formula, symmetry, theory, E_hull [meV atom⁻¹], crystal binding energy relative to isolated atoms [eV/atom], N(EF) [per eV per atom], γ_bare [mJ/(mol K²)], crystallographic density Dx [g/cm³], formation energy E_f calculated with spin–orbit coupling (SOC) [eV/atom]
Y2ZrPt2, P4/mbm, r2SCAN meta-GGA, 99, 6.08, 0.94, 11.05, 9.66, -1.013